Simulation summary

[r2SCAN with HSE06 band edges] 4H-carborundum [P6_3mc, no. 186], Cu_{C} defect, site 2a at 0 0 0.19 (remark: further charges may be stable): full width at half maximum of the emission band at 300 K for electron capture at charge +2 = 0.45 eV
[r2SCAN with HSE06 band edges] ordered In0.5Al0.5P [P-4m2, no. 115], Va_{In} defect: full width at half maximum of the emission band at 300 K for electron capture at charge -1 = 0.29 eV
[r2SCAN with HSE06 band edges] CaMgGe2O6 [C2/c], Ge on Mg's site (remark: further charges may be stable): spectral width of the emission at T = 300 K (h⁺ capture, initial q = 0) = 0.72 eV
[r2SCAN+rVV10 with HSE06 band edges] ThBaBr6 [Pmma, no. 51], Tb_{Th} defect (remark: further charges may be stable): full width at half maximum of the emission band at 300 K for electron capture at charge 0 = 0.57 eV
[r2SCAN+rVV10 with HSE06 band edges] Zn2CdMg2Te5 [I-4m2, no. 119], Co_{Mg} defect: spectral width of the emission at T = 300 K (h⁺ capture, initial q = -1) = 0.23 eV
[r2SCAN+rVV10 with HSE06 band edges] CaAgSbTe3 [P21/m], Sb on Ca's site: spectral width of the emission at T = 300 K (h⁺ capture, initial q = 0) = 0.23 eV
[r2SCAN with HSE06 band edges] ordered In1.5Ga0.5O3 [Ia-3, no. 206], O_{i} defect: full width at half maximum of the emission band at 300 K for electron capture at charge +1 = 0.58 eV
[r2SCAN with HSE06 band edges] WSrBa2O6 [C2/m, no. 12], Mn_{W} defect: full width at half maximum of the emission band at 300 K for electron capture at charge -1 = 0.52 eV
[r2SCAN+rVV10 with HSE06 band edges] Ga2TeS2 [I4_1md, no. 109], Va_{Ga} defect: spectral width of the emission at T = 300 K (h⁺ capture, initial q = -2) = 0.54 eV
[r2SCAN+rVV10 with HSE06 band edges] Ni3Cs2S4 [P6_3/mmc, no. 194], P_{S} defect, site 4e at 0 0 0.15: spectral width of the emission at T = 300 K (h⁺ capture, initial q = -1) = 0.27 eV
[r2SCAN with HSE06 band edges] barium fluorozirconate (BaZrF6) [Cmme, no. 67], Zr_{Ba} defect: spectral width of the emission at T = 300 K (h⁺ capture, initial q = +1) = 0.82 eV
[r2SCAN with HSE06 band edges] Ga3O7P [R3m, no. 160], N_{O} defect, site 3a at 0 0 0.82: full width at half maximum of the emission band at 300 K for electron capture at charge 0 = 0.76 eV